Simulation summary

| Formula | Space group | Functional | Result |
|---|---|---|---|
| Cu₂MgSnS₄ (copper magnesium tin sulfide) | I4̄2m | r2SCAN meta-GGA | density 4.01 g cm⁻³; energy above the convex hull of competing phases 19 meV per atom; crystal binding energy relative to isolated atoms 3.80 eV/atom |
| SrIr₂Al | R3̄m | r2SCAN meta-GGA | density 11.27 g cm⁻³; energy above the convex hull of competing phases 99 meV per atom; crystal binding energy relative to isolated atoms 5.51 eV/atom; total DOS at the Fermi energy 0.57 per eV per atom |
| ZrMnAs | Pnma | r2SCAN meta-GGA | density 7.39 g cm⁻³; energy above the convex hull of competing phases 21 meV per atom; crystal binding energy relative to isolated atoms 4.80 eV/atom; total DOS at the Fermi energy 0.60 per eV per atom |
| GdNiBC | P4/nmm | r2SCAN meta-GGA | density 8.05 g cm⁻³; energy above the convex hull of competing phases -34 meV per atom; crystal binding energy relative to isolated atoms 6.16 eV/atom; total DOS at the Fermi energy 0.19 per eV per atom |